r²SCAN+rVV10 run on Rb3Tl3HgCl8 in R-3m finished: energy above hull = 54 meV/atom, cohesive energy = 2.92 eV/atom, density = 4.31 g/cm³, formation energy with spin-orbit coupling = -1.499 eV/atom
r²SCAN+rVV10 run on C18H30Cl2O2P2PtS2 in P-1 finished: energy above hull = 104 meV/atom, cohesive energy = 4.40 eV/atom, density = 1.99 g/cm³, formation energy with spin-orbit coupling = -0.252 eV/atom
r2SCAN run on Al1 Mo4 Se4 Te4 in F-43m finished: energy above hull = 6 meV/atom, cohesive energy = 4.05 eV/atom, density = 6.60 g/cm³, formation energy with spin-orbit coupling = -0.554 eV/atom
r²SCAN+U run on K2CrCl5·H2O in Pnma finished: energy above hull = 0.0 meV/atom, density = 2.33 g/cm³
r²SCAN+rVV10 run on O5 V2 in P21/c finished: energy above hull = 39 meV/atom, cohesive energy = 5.91 eV/atom, density = 3.54 g/cm³; vs measured: O5 V2 (orthorhombic, Pmmn): cohesive energy 3802 kJ/mol (atomization energy at 0 K), density 3.36 g/cm³
r2SCAN run on F7 Pa1 Pb1 in P21/m finished: energy above hull = 0.0 meV/atom, cohesive energy = 5.28 eV/atom, density = 7.01 g/cm³, formation energy with spin-orbit coupling = -3.540 eV/atom
r2SCAN run on Ba1 Bi1 O6 Sb1 Sr1 in P-1 finished: energy above hull = 19 meV/atom, cohesive energy = 4.79 eV/atom, density = 7.09 g/cm³, formation energy with spin-orbit coupling = -2.168 eV/atom
r2SCAN run on Y3RuO7 in C2221 finished: energy above hull = 0.0 meV/atom, cohesive energy = 6.55 eV/atom, density = 5.61 g/cm³
r2SCAN run on Ni1 Rh1 Se6 in P-1 finished: energy above hull = 83 meV/atom, cohesive energy = 3.41 eV/atom, density = 5.73 g/cm³
r2SCAN run on Cr1 Cu1 Hf1 Se4 in Imma finished: energy above hull = 5 meV/atom, cohesive energy = 4.42 eV/atom, density = 6.66 g/cm³, formation energy with spin-orbit coupling = -1.014 eV/atom
r²SCAN+U run on F6 Li1 Pu1 Tl2 in Pmmn finished: energy above hull = 83 meV/atom, density = 7.25 g/cm³
r²SCAN+U run on As1 Bi1 Mn2 O6 in Pnma finished: energy above hull = 4 meV/atom, density = 5.82 g/cm³, formation energy with spin-orbit coupling = -1.709 eV/atom